- orthorhombic Zn2CdBeS4 (Amm2, No. 38): vdW-DF2 ΔH_f -0.9 eV per atom
- orthorhombic Ga4Cu (Cmmm, No. 65): r2SCAN copper 3d density of states at the Fermi energy per eV per copper atom 0.085, gallium 4s density of states at the Fermi energy per eV per gallium atom 0.054, gallium 4p density of states at the Fermi energy per eV per gallium atom 0.32
- MoCu2 (I4/mmm): optB88-vdW density of states within about 0.2 eV of the Fermi energy 0.670 states/eV per atom, mean magnitude of the group velocity on the Fermi surface 5.124 10⁵ m/s
- orthorhombic Ag2SiS2Te (Imm2, No. 44): PET-OMat-S (machine-learned potential) lowest zone-centre optic mode frequency (negative when imaginary) 34.42 cm^-1, average κ_L at room temperature 0.741 W/(m K), direction-averaged lattice contribution to the thermal conductivity at room temperature with every element isotopically pure 0.747 W/(m K)
- orthorhombic Hg2MoO6Se (Pbcm, No. 57): r²SCAN shifted to the HSE06 gap refractive index n along [100] at λ = 589 nm 2.60, refractive index at 589 nm for light polarized along b 2.38, refractive index along the c axis at 589 nm 2.31
- cubic Rh2AuS4 (Fd-3m, No. 227): r2SCAN unscreened intraband plasma energy 2.01 eV, energy of the lowest-lying plasmon 6.05 eV, solar absorptance α_s (opaque) 59 %, visible transmittance T_vis at a film thickness of 10 nm 30 %, mean interband ε″ (800–2500 nm) 5.9
- cubic SnCuMgLi (F-43m, No. 216): HISS density of states within about 0.2 eV of the Fermi energy 0.131 states/eV per atom, Voigt–Reuss–Hill shear modulus 35.09 GPa, isotropic Young's modulus in the Voigt–Reuss–Hill (VRH) scheme 88.27 GPa, C11 80.46 GPa, C12 50.87 GPa, C44 61.76 GPa
- monoclinic TiSc2P3 (C2/m, No. 12): r2SCAN stiffness coefficient c11 212 GPa, stiffness coefficient c12 58.1 GPa, stiffness coefficient c13 74.1 GPa, stiffness coefficient c22 213 GPa, stiffness coefficient c23 74.5 GPa, stiffness coefficient c33 197 GPa
- tetragonal Pd4SrSi4 (I4/m, No. 87): r2SCAN unscreened intraband plasma energy 2.51 eV, lowest unscreened intraband plasma energy over electric-field directions 2.18 eV, energy of the lowest-lying plasmon 14.69 eV, solar absorptance α_s (opaque) 55 %, visible transmittance T_vis at a film thickness of 10 nm 21 %, spectral width of the hyperbolic regime 0.00 eV
- tetragonal Sn2Pd2Ba (P4/nmm, No. 129): r2SCAN ΔH_f -0.7 eV per atom
- rhombohedral BiTlLi2Br6 (R-3, No. 148): r²SCAN+rVV10 hole effective mass in the ab plane 0.72 mₑ, effective mass of holes in the c direction 0.64 mₑ
- InP3/ZnO(10-10): r²SCAN with HSE06 band edges (remark: this method failed its lab check) φ_Bn -0.07 eV, φ_Bp 2.56 eV
- orthorhombic FeFr2Se2 (Ibam, No. 72): r²SCAN+rVV10 magnetisation μ_0M 0.26 T
- tetragonal InRu4Sc5 (P4/mmm, No. 123): r2SCAN ħω_p 5.46 eV, √⟨v_F²⟩ 6.17 ×10⁵ m/s, resistivity–mean free path product (ρλ) 10.6 ×10⁻¹⁶ Ω m², minimum plasma frequency 4.46 eV, max. plasma freq. 5.90 eV, figure of merit ρλ along the optimal transport axis 9.30 ×10⁻¹⁶ Ω m²
- tetragonal Sr3GeO5 (P4/ncc, No. 130), missing oxygen atom, on the 4c site with fractional coordinates (0.25, 0.25, 0.29): r²SCAN with HSE06 band edges (remark: further charges may be stable) photoluminescence linewidth at room temperature for recombination of a valence-band hole with the defect in charge state +1 0.61 eV
- Zn2CdHgS3Se (Amm2), +2.25% biaxial strain in the (100) plane, other dimensions held: r2SCAN (remark: without LO-TO splitting) highest-frequency Γ mode without LO–TO splitting 280 cm^-1